DFT results

crystal	space group	method	result
MnOF2	P21/c	r2SCAN+U	average QTAIM atomic volume of Mn 9.4 Å^3; average QTAIM atomic volume of O 13.9 Å^3; average QTAIM atomic volume of F 14.4 Å^3
Ca₂HfSe₄	#55	r2SCAN+rVV10	average QTAIM atomic volume of Ca 14.1 Å^3; average QTAIM atomic volume of Hf 13.4 Å^3; average QTAIM atomic volume of Se 34.2 Å^3
Fr₃LaCl₆	#84	r2SCAN+rVV10	average QTAIM atomic volume of Fr 41.9 Å^3; average QTAIM atomic volume of La 20.4 Å^3; average QTAIM atomic volume of Cl 35.4 Å^3
Ni2Se2BrCl	Pmm2	r2SCAN+rVV10	average QTAIM atomic volume of Ni 10.3 Å^3; average QTAIM atomic volume of Se 22.8 Å^3; average QTAIM atomic volume of Br 29.2 Å^3; average QTAIM atomic volume of Cl 25.4 Å^3
Sr2Mg5Ga3	P-4m2	DFT (r2SCAN)	average QTAIM atomic volume of Sr 21.8 Å^3; average QTAIM atomic volume of Mg 22.6 Å^3; average QTAIM atomic volume of Ga 32.5 Å^3
Sc₂TiNi₄Ge₄	#71	DFT (r2SCAN)	average QTAIM atomic volume of Sc 10.5 Å^3; average QTAIM atomic volume of Ti 11.4 Å^3; average QTAIM atomic volume of Ni 13.3 Å^3; average QTAIM atomic volume of Ge 18.6 Å^3
Ba(O2)2	P21/c	DFT (r2SCAN)	average QTAIM atomic volume of Ba 23.4 Å^3; average QTAIM atomic volume of O 14.7 Å^3
Ba2SrRe2N6	C2/m	DFT (r2SCAN)	average QTAIM atomic volume of Ba 26.1 Å^3; average QTAIM atomic volume of Sr 17.4 Å^3; average QTAIM atomic volume of Re 16.0 Å^3; average QTAIM atomic volume of N 18.7 Å^3
Ni₂Rh₃Pt₃	#47	DFT (r2SCAN)	average QTAIM atomic volume of Ni 10.0 Å^3; average QTAIM atomic volume of Rh 13.8 Å^3; average QTAIM atomic volume of Pt 16.0 Å^3
Sc5Pt3	P4/ncc	DFT (r2SCAN)	average QTAIM atomic volume of Sc 11.9 Å^3; average QTAIM atomic volume of Pt 33.4 Å^3
VRuRhIr	#47	DFT (r2SCAN)	average QTAIM atomic volume of V 8.8 Å^3; average QTAIM atomic volume of Ru 14.3 Å^3; average QTAIM atomic volume of Rh 14.4 Å^3; average QTAIM atomic volume of Ir 16.7 Å^3
Cs2PdAt2Cl4	I4/mmm	r2SCAN+rVV10	average QTAIM atomic volume of Cs 38.1 Å^3; average QTAIM atomic volume of Pd 15.7 Å^3; average QTAIM atomic volume of At 43.6 Å^3; average QTAIM atomic volume of Cl 30.0 Å^3
LiBaPt2Sn2	P-3m1	DFT (r2SCAN)	average QTAIM atomic volume of Li 3.6 Å^3; average QTAIM atomic volume of Ba 28.5 Å^3; average QTAIM atomic volume of Pt 31.0 Å^3; average QTAIM atomic volume of Sn 24.3 Å^3
BiAlO₃	#167	DFT (r2SCAN)	average QTAIM atomic volume of Bi 15.7 Å^3; average QTAIM atomic volume of Al 3.1 Å^3; average QTAIM atomic volume of O 11.7 Å^3
LaTiSi₃	#194	DFT (r2SCAN)	average QTAIM atomic volume of La 20.7 Å^3; average QTAIM atomic volume of Ti 11.2 Å^3; average QTAIM atomic volume of Si 21.6 Å^3
SbP3Se9	Cc	r2SCAN+rVV10	average QTAIM atomic volume of Sb 28.6 Å^3; average QTAIM atomic volume of P 16.6 Å^3; average QTAIM atomic volume of Se 33.6 Å^3